We ran r2SCAN on Zr2Rh in I4/mmm and found that its real part of the dielectric constant at a wavelength of 633 nm is 0.09 and its imaginary relative permittivity (2nk) at 633 nm is 29.

When AlN4Sc2Y in Cmmm is calculated with rSCAN, the volume is 11.4 Å^3/atom.

We ran PET-OMAD-S (machine-learned potential) on neutral antisite phosphorus on the silicon sublattice (P_Si) in a sheet of PSi (64-atom supercell, P-rich conditions) and found that its formation enthalpy is 0.68 eV.

We ran r2SCAN on BaO2Zn in P3121 and found that its optical dielectric constant calculated with r2SCAN is 3.88.

When O13Te5Tm2 in P-1 is calculated with r2SCAN+rVV10, the C45 is 1.7 GPa, the C46 is 1.2 GPa and the C56 is -4.0 GPa.

We ran r2SCAN + spin-orbit coupling on p-type transport in AgF5Zn2 in Cmcm and found that its thermopower S with 1e+18 carriers/cm³ at 600 K is 811 μV K⁻¹, its thermopower S with 1e+19 carriers/cm³ at 600 K is 613 μV K⁻¹, its thermopower S with 1e+20 carriers/cm³ at 600 K is 414 μV K⁻¹ and its thermopower S with 1e+21 carriers/cm³ at 600 K is 212 μV K⁻¹.

We ran r2SCAN+rVV10 on the tetragonal PdHg(101)/cubic Cu(110) interface, fit 4 and found that its separation work is 2.45 J/m^2, its closest atomic contact across the interface is 2.47 Å and its ΔΦ (PdHg relative to Cu) is 0.227 eV.

We ran r2SCAN+U on FeO12P3Ti2 in R-3c and found that its B/G is 2.27, its longitudinal acoustic velocity is 8.37 km/s, its shear sound velocity is 4.41 km/s, its average elastic wave velocity vm is 4.93 km/s, its Debye temperature θD is 636 K and its theoretical minimum κL is 1.8 W/mK.